Ca<sub>2</sub>CoO<sub>4</sub> [Fddd] was studied in PBE0, where its formation energy equals -2.2 eV per atom.

Within HSE06+SOC, electrons in 2H-silver aluminium oxide is found to have a Seebeck coefficient α for a doping density of 1e+18/cm³ at 600 K of -533 uV/K, a Seebeck coefficient α for a doping density of 1e+19/cm³ at 600 K of -336 uV/K and a Seebeck coefficient α for a doping density of 1e+20/cm³ at 600 K of -156 uV/K.

Hf<sub>2</sub>RhRu [Fm-3m] was studied in r²SCAN, where its Bader partial charge averaged over Hf sites equals 1.58 e, its Bader partial charge averaged over Ru sites equals -1.62 e and its Bader partial charge averaged over Rh sites equals -1.55 e.

ZnSeO<sub>4</sub>·H<sub>2</sub>O(111) surface [C2/c] (terminated by O over O) was studied in r²SCAN, where its O surface-atom displacement along the outward normal, referenced to the slab center equals 0.05 angstrom.

Within r2SCAN+SOC, holes in Ba<sub>7</sub>Bi<sub>4</sub>O [C2/m] (remark: The undoped crystal's own electrons and holes change the coefficient by 10 μV/K or more up to 10¹⁸ per cm³ at 600 K and up to 10¹⁹ at 900 K, and the second set's often at heavier doping and lower temperature too. Those values, of which some even have their sign reversed, hang on the gap, and on giving electrons and holes the same relaxation time. r2SCAN usually makes a gap too narrow. HSE06 gives these bands a gap of 1.09 eV) is found to have a highest power factor normalised by the relaxation time at 300 K of 6.1 ×10¹⁰ W/(m K² s), a highest power factor normalised by the relaxation time at 600 K of 5.8 ×10¹⁰ W/(m K² s) and a highest power factor normalised by the relaxation time at 900 K of 5.5 ×10¹⁰ W/(m K² s).

Within r²SCAN, CuInY<sub>4</sub> [P2<sub>1</sub>/m] is found to have a maximum ρλ over the transport axes of 50.6 ×10⁻¹⁶ Ω m².

Ni<sub>5</sub>YZn<sub>7</sub> [Imm2] was studied in r²SCAN, where its intensity reflection coefficient at 450 nm equals 57 %, its intensity reflection coefficient at 550 nm equals 59 %, its intensity reflection coefficient at 633 nm equals 62 % and its intensity reflection coefficient at 650 nm equals 63 %.

Within r2SCAN+rVV10, InSbSr2Te5 [Cmc21] is found to have an average volume per atom of 34 Å³/atom.